First-principles data

ErNiO₃ perovskite (space group P2₁/c, #14) by r²SCAN+U => mean electron effective mass 1.40 electron masses
Bi₂Ir₂O₇ (space group Fd-3m, #227) by r2SCAN => strain at the best match to cubic LaAlO3(001) that keeps its symmetry 3.7 %, strain at the best simple match to cubic LaAlO3(001) that keeps its symmetry 3.7 %, strain at the best simple match to cubic LaAlO3(001) 3.7 %
Sr2IrZn (space group Amm2) by r2SCAN => interband ε2 (0.5 eV) 17, interband ε2 (0.75 eV) 21, interband ε2 (1 eV) 28, interband ε2 (1.25 eV) 18, interband ε2 (1.5 eV) 16, interband ε2 (2 eV) 13
CeHTe (space group P-6m2, #187) by r2SCAN => mean Bader basin volume (Ce) 20.7 Å³, mean Bader basin volume (H) 9.0 Å³, mean Bader basin volume (Te) 37.0 Å³
tetragonal KAgO(110)/trigonal Ge₂As₂Te₅(0001) stack by r²SCAN+rVV10 with HSE06 band edges => valence offset (film less substrate) -0.39 eV, conduction offset (film less substrate) 2.11 eV
MoO₁₂Y₆ (space group R-3, #148) by r2SCAN => hole Frohlich coupling 4.98, hole polaron binding 373 meV, mean longitudinal polar phonon 69 meV
Ca₃Cl₂Cu₂O₄ (space group I4/mmm, #139) by r2SCAN => electron mass (in the ab plane) 0.73 m_e
cubic Ti₃AlN(111)/tetragonal TaO₂(100) junction by r²SCAN+rVV10 => work of separation 3.58 J/m², shortest distance across 2.02 Å, contact potential 0.26 eV
a-AlHfTiOx (Al:Hf:Ti = 46:27:27) by r2SCAN (remark: a learned potential made the glass) => static dielectric constant 16.715
TaV4Pd (space group Cmmm) by MACE-MPA-0 (machine-learned potential) => shear modulus (Hill average) 57.76 GPa, Young's modulus (Hill average) 154.0 GPa, highest zone-centre vibration of the computed cell 240.4 cm⁻¹, energy of mixing from V5Pd and Ta5Pd in the Cmmm structure 21.64 meV/atom, Poisson's ratio (Hill average) 0.333, longitudinal speed of sound in a polycrystal 4.989 km/s
CdMg₂O₄Zn (space group I-42m, #121) by HSE06 => theoretical band gap 3.00 eV
Be₄CdS₂Se₃ (space group Imm2, #44) by PBEsol => shear modulus (Hill average) 41.92 GPa, Young's modulus (Hill average) 106.8 GPa, Poisson's ratio (Hill average) 0.274, longitudinal speed of sound in a polycrystal 5.631 km/s, transverse speed of sound in a polycrystal 3.143 km/s
CoNiScTi (space group F-43m, #216) by r2SCAN => reflectance (450 nm) 44 %, reflectance (550 nm) 47 %, reflectance (633 nm) 50 %, reflectance (650 nm) 51 %
NaUN4 (space group R-3m) by HSE06 => formation energy 0.76 eV per atom
CoNi₂ (space group Cmcm, #63) by LDA (VWN) => density of states within about 0.2 eV of the Fermi level 1.204 states/eV per atom, spin polarisation near the Fermi level -74.19 %, largest spin moment on one atom 1.669 μB
Ba₂CeO₆Pt (111) surface (space group Fm-3m, #225), terminated by a half layer of Pt, with BaO₃ beneath, from the bulk band edges by HSE06 => surface ionization energy 5.35 eV
AgAlBaF₆ (space group P312, #149) by r2SCAN => elastic constant (C11) 90.1 GPa, elastic constant (C12) 73.9 GPa, elastic constant (C13) 42.5 GPa, elastic constant (C33) 57.7 GPa, elastic constant (C44) 25.4 GPa, elastic constant (C15) 5.9 GPa
AlH₆KNa₂ (space group R3, #146) by r2SCAN => mean electron effective mass 0.51 electron masses
AlB₂Cr₂ MAB phase (111) surface by r2SCAN => work function 4.73 eV
Pm-3m BaNbO3(110) on I41/amd Mo2N(001), fit 3 by r²SCAN+rVV10 => work of separation 1.99 J/m², shortest distance across 2.01 Å, contact potential -0.717 eV
Ge₂Sr₃Zn (space group Pnma, #62) by r2SCAN => mean Bader charge (Sr) 1.32 e, mean Bader charge (Zn) -0.31 e, mean Bader charge (Ge) -1.82 e
Sr4CaY3Te8 (space group R-3m) by r²SCAN+rVV10 => states at the Fermi level per eV per atom of its element (Sr 4d) 0.37, states at the Fermi level per eV per atom of its element (Ca 3d) 0.28, states at the Fermi level per eV per atom of its element (Y 4d) 1.23, states at the Fermi level per eV per atom of its element (Te 5s) 0.004, states at the Fermi level per eV per atom of its element (Te 5p) 0.057
BiF₅Sn (space group C2/c, #15) by r2SCAN => energy above hull 93 meV/atom, cohesive energy 3.85 eV/atom, density 5.01 g/cm³, formation energy with spin-orbit coupling -2.340 eV/atom
CoPdY₂ (space group P4/mmm, #123) by r2SCAN => interband ε2 (3 eV) 9.6, interband ε2 (5 eV) 9.1